First-principles data

GGA-PBEsol predicts that Ag3BiSe4 (space group #215) has a cell volume V of 218.6 Å³, a number of formula units Z of 1 and a volume per atom of 27.32 Å³. r²SCAN predicts that Ag2AsKO4 (space group #121) has a cell volume V (Z = 2) of 244.6 Å³ and a volume per atom of 15.29 Å³. rev-vdW-DF2 gives MoS2 (space group #11) a cell volume V (Z = 4) of 217.2 Å³ and a volume per atom of 18.10 Å³. SevenNet-0 (machine-learned potential) predicts that Zn2MgSi2O7 (space group P-421m) has a cell volume V of 294.3 Å³, a number of formula units Z of 2 and a volume per atom of 12.26 Å³.